Calculated properties

Pt2NiPdGe2 [P-4m2] by DFT-PBEsol → conventional cell volume (6 atoms) 85.67 Å³, volume per atom 14.28 Å³
Li8WO6 [R-3] by DFT (LDA) → conventional cell volume (hexagonal axes, 45 atoms) 372.0 Å³, volume per atom 8.266 Å³
SiC₅ [P3m1] by DFT-PBEsol → conventional cell volume (Z = 1) 43.09 Å³, volume per atom 7.181 Å³
ZnGaAsS [R3m] by DFT-PBEsol → conventional cell volume (hexagonal axes, 12 atoms) 252.3 Å³
Ca3Y2UN6 [C2/m] by DFT-r2SCAN → conventional cell volume 354.5 Å³, number of atoms in the cell 24, volume per atom 14.77 Å³
LaAlPb₂ [P-3m1] by DFT-r2SCAN (remark: doubtful: this method may have relaxed the cell to another structure than the given one) → conventional cell volume 243.3 Å³, number of atoms in the cell 8
MgZnO2 [P4/mmm] by DFT-PBEsol → conventional cell volume (4 atoms) 38.24 Å³
Cu₂GeSSe₂ [Cmc2₁] by LC-ωPBE → conventional cell volume 474.7 Å³, number of formula units Z 4
Be3B2O6 [P42/mnm] by MACE-MPA-0 (machine-learned potential) → conventional cell volume (22 atoms) 154.6 Å³, volume per atom 7.025 Å³
Ir₄Ga₃Si [Im-3m] by LAK → conventional cell volume (16 atoms) 224.0 Å³
HfZrS3O [Amm2] by DFT-PBE → conventional cell volume (Z = 2) 238.0 Å³, volume per atom 19.84 Å³
rock salt lutetium monosulfide [Fm-3m] by PET-MAD-S 1.6 (machine-learned potential) → conventional cell volume (Z = 4) 155.1 Å³
Ti₂GaC [R-3m] by DFT-r2SCAN → conventional cell volume (hexagonal axes, 12 atoms) 163.1 Å³, volume per atom 13.59 Å³
NiRhF₆ [R-3] by DFT-r2SCAN → conventional cell volume (hexagonal axes) 282.0 Å³, number of atoms in the cell 24, volume per atom 11.75 Å³
HfZnAl2 [P4/mmm] by DFT-r2SCAN → conventional cell volume (4 atoms) 65.38 Å³
Nb2Co3Rh3 [Fmmm] by PET-OMat-S (machine-learned potential) → conventional cell volume (Z = 4) 434.7 Å³
InB₂P₃ [Fmm2] by DFT (LDA) → conventional cell volume (24 atoms) 425.3 Å³
AgIO4 [I41/a] by DFT-r2SCAN → conventional cell volume 341.0 Å³, number of formula units Z 4, volume per atom 14.21 Å³
LaCuAsO [P4/nmm] by DFT-r2SCAN → conventional cell volume (8 atoms) 143.8 Å³
ordered Hg₀.₅Cd₀.₅Se₀.₅Te₀.₅ [R3m] by Stillinger-Weber (force field) → conventional cell volume (hexagonal axes, 12 atoms) 368.0 Å³, volume per atom 30.67 Å³
In₂AlAs₃ [Cc] by r2SCAN+rVV10 → conventional cell volume 1253 Å³, number of atoms in the cell 48
silicon carbide (SiC) [P-6m2] by SCAN → conventional cell volume (2 atoms) 17.94 Å³
HfAg₈ [I4/mmm] by DFT-r2SCAN → conventional cell volume 318.8 Å³, number of formula units Z 2
TlTiPSe₅ [C2/m] by DFT-PBE → conventional cell volume (32 atoms) 966.3 Å³